Task: estimate the HSE06 result for Ag$_{2}$GaTe$_{2}$Br (I$\bar{4}$m2).
Answer: volume per atom 31.1 Å³ per atom

Q: What does r2SCAN+rVV10 give for KSO3F·H2O (Cc)?
A: The volume per atom is 12.9 Å³ per atom.